Calculated properties

Crystal  Symmetry  Case  Functional  Remark  Result
Ca₅Ag₂In  #140  -  r²SCAN  metallic, and in good metals electrons carry most of the heat  K/G 2.10; longitudinal elastic wave velocity (vl) 3.82 km s⁻¹; shear sound velocity 2.06 km s⁻¹; vm 2.30 km s⁻¹; Debye temperature TD 220 K; κ_min 0.45 W/(m·K)
AgGa₂SbSe₂  #119  -  PBEsol  -  ΔEf -0.26 eV/atom
Cd2HgS3  Cm  Cl substituting for S (site 2 of 6), 1 in 18  r²SCAN+SOC  doubtful: it includes the strain energy of another functional's geometry  ΔE_sub 0.27 eV
MnNiAs₄  #10  -  r²SCAN  -  Fermi-level density of states 0.37 per eV per atom